First-principles data

Within DFT (LDA), ScRhZn4 in F-43m (+2.4% uniaxial strain along [001]) is found to have a calculated band gap of 0.31 eV.
Within DFT (r2SCAN), a La/AlP (001) Schottky contact is found to have an interface energy of -2.24 J/m².
Within r2SCAN+rVV10, MnTa2S6 in P-1 is found to have a sizes of spin moments (with spin-orbit coupling, Mn) of 4.13 μB.
Ga4Se7Si in Pc was studied in r2SCAN+rVV10, where its field gradient Vzz (Si) equals -4.01 ×10²¹ V/m² and its field gradient's asymmetry (Si) equals 0.30.
ClCsF8H2 in P-1 was studied in r2SCAN shifted to the HSE06 gap, where its refractive index at 589 nm (at 33° from a) equals 1.64, its refractive index at 589 nm (at 15° from c) equals 1.67 and its refractive index at 589 nm (at 38° from b) equals 1.71.
monolayer ZrSe2 supported on NbN (100) was studied in r2SCAN+rVV10, where its unrelaxed work of separation equals 1.386 J/m², its spacing equals 2.718 Å, its work function of the contact equals 3.214 eV and its change of vacuum level on adding the sheet equals 1.787 eV.
Within r2SCAN+rVV10 shifted to the HSE06 gap, KPt2Te3 in R-3m is found to have a refractive index at 589 nm (across c) of 4.75 and a refractive index at 589 nm (along c) of 3.09.
Within hybrid DFT (HSE06), the point defect B_{Al} in a-La20Al20O60 (at.%) (site-averaged) (remark: this method failed its lab check; a learned potential made the glass; the carrier often lies away from the defect) is found to have a transition level above valence band (0/-1) of 4.96 eV and a transition level below conduction band (0/-1) of 0.31 eV.
Within r2SCAN+rVV10, RuAl(110) on YAlO3(100) (orthorhombic perovskite structure) (remark: this method failed a lab check: a work of adhesion's change between two substrates) is found to have a work of separation of 1.51 J/m², a work of adhesion (at most twice the metal's surface energy) of 1.51 J/m² and a contact angle of 116 degrees.
Within r2SCAN shifted to the HSE06 gap, CsF6InTl2 in R-3m is found to have a refractive index at long wavelengths of 1.61, an electronic permittivity of 2.59, a refractive index at 589 nm of 1.63, a birefringence at long wavelengths of 0.016, a birefringence at 589 nm of 0.018 and a Abbe number of 35.
Within r2SCAN shifted to the HSE06 gap, ClO3SmTi in C2/m is found to have a refractive index at 589 nm (at 42° from c) of 2.04, a refractive index at 589 nm (along b) of 2.05 and a refractive index at 589 nm (at 26° from a) of 2.09.
Within r2SCAN+rVV10, DyK2SbTe4 in P2/m is found to have a distance to the next valence band of 0.25 eV.
Within DFT (r2SCAN), Hf3Tc2In in P4/mmm is found to have a reflectance (450 nm) of 55 %, a reflectance (550 nm) of 53 %, a reflectance (633 nm) of 53 % and a reflectance (650 nm) of 52 %.
Within r2SCAN+rVV10, BCl4K in P2_1/m is found to have a volume of 26.4 Å³/atom.
B2NiTi2 in Cmmm was studied in DFT (r2SCAN), where its plasma frequency equals 4.10 eV, its rms Fermi velocity equals 3.55 ×10⁵ m/s, its resistivity times mean free path equals 11.0 ×10⁻¹⁶ Ω m², its lowest plasma frequency equals 2.64 eV, its highest plasma frequency equals 4.90 eV and its resistivity times mean free path along best axis equals 8.01 ×10⁻¹⁶ Ω m².
Within r2SCAN+rVV10, the (11-20) As4Ga4SZn surface in R3m is found to have a surface ionization energy of 5.28 eV.
Within r2SCAN+rVV10, ordered Mg0.25Hg0.5Zn0.25Se in I-42m (temperature: 300) is found to have a lattice thermal conductivity along c at 300 K by the Boltzmann equation in r2SCAN of 0.61 W/(m K).
Within r2SCAN+rVV10, 2H-MoTe2 in P63/mmc (at 300 K) is found to have a median speed (heat carriers along the best direction) of 1.9 km/s and a median lifetime (heat carriers along the best direction) of 35 ps.
Mg3Rh8Y in R3m was studied in DFT (r2SCAN), where its electrons per atom (filled shells, Y 4d) equals 2.1, its band centre from the Fermi level (filled shells, Y 4d) equals -2.48 eV, its electrons per atom (filled shells, Rh 4d) equals 8.4 and its band centre from the Fermi level (filled shells, Rh 4d) equals -2.51 eV.
Within r2SCAN with HSE06 band edges, interstitial O in akimotoite (MgSiO3) in R-3 (in the growth that favours it most) (remark: further charges may be stable) is found to have a formation energy with Fermi level in mid gap of 4.23 eV.
The point defect Si_{Al} in AlCuS4Zn2 in I-42m (optimal growth conditions for forming the defect) was studied in r2SCAN with HSE06 band edges, where its formation energy with Fermi level at valence band top (charge +1) equals -0.85 eV and its formation energy with Fermi level at valence band top (charge -1) equals 4.48 eV.
Within DFT (r2SCAN), CoGaLa3 in C2/m is found to have a states at the Fermi level of 0.72 per eV per atom.
rock-salt SnTe in Fm-3m was studied in r2SCAN+rVV10, where its permittivity at 633 nm (ε1) equals -37 and its permittivity at 633 nm (ε2) equals 48.
CdInSSb in R3m was studied in MACE-MPA-0+D3(BJ) (machine-learned potential), where its shear modulus (Hill average) equals 13.94 GPa, its Young's modulus (Hill average) equals 38.09 GPa, its elastic constant C11 equals 66.86 GPa, its elastic constant C12 equals 37.98 GPa, its elastic constant C13 equals 32.49 GPa and its elastic constant C33 equals 89.83 GPa.
P3121 Te(10-10) on Cmc21 BaZnF4(110) was studied in r2SCAN+rVV10, where its work of separation equals 0.28 J/m², its shortest distance across equals 2.97 Å and its interface dipole equals -0.18 eV.
Within r2SCAN+U, Cu2GaGdO7Sr2 in Ima2 is found to have an electrons per atom (filled shells, Gd 5d) of 1.2, a band centre from the valence band top (filled shells, Gd 5d) of -3.33 eV, an electrons per atom (filled shells, Gd 4f) of 7.1, a band centre from the valence band top (filled shells, Gd 4f) of -2.98 eV, an electrons per atom (filled shells, Cu 3d) of 9.2 and a band centre from the valence band top (filled shells, Cu 3d) of -3.74 eV.
B2 HoHg (100) on a scheelite-type CaWO4 (001) substrate was studied in r2SCAN+rVV10, where its shortest distance across equals 2.10 Å and its interface dipole equals -0.515 eV.
BiSr5Zn2 in I4/mcm was studied in DFT (r2SCAN), where its electrons per atom (filled shells, Zn 3d) equals 10, its band centre from the Fermi level (filled shells, Zn 3d) equals -7.15 eV, its electrons per atom (filled shells, Bi 6s) equals 1.9, its band centre from the Fermi level (filled shells, Bi 6s) equals -10.77 eV, its electrons per atom (filled shells, Bi 6p) equals 4.9 and its band centre from the Fermi level (filled shells, Bi 6p) equals -2.30 eV.
GeI6U in C2/m was studied in r2SCAN+rVV10, where its electron mass within layers equals 12 m_e, its electron density of states mass equals 16 m_e, its effective density of conduction states at 300 K equals 1.6e+21 per cm³, its distance to the next conduction band of its spin equals 0.00 eV, its hole mass equals 4.1 m_e and its hole mass within layers equals 3.2 m_e.
Within DFT (r2SCAN), B3F12Gd in P6_3/m is found to have an energy above hull of 0.0 meV/atom, a cohesive energy of 5.47 eV/atom and a density of 3.54 g/cm³.
the (100) LaSe6Y3 surface in P2_1/m (top layer Se, then Y and, on the other side, top layer Se, then Y, Se and Se) was studied in r2SCAN+rVV10, where its mean surface energy equals 0.83 J/m² and its mean tensile surface stress averaged over directions equals 0.2 N/m.
Co5Ge5LiMo4 in I-4 was studied in r2SCAN+rVV10, where its calculated band gap equals 0.72 eV.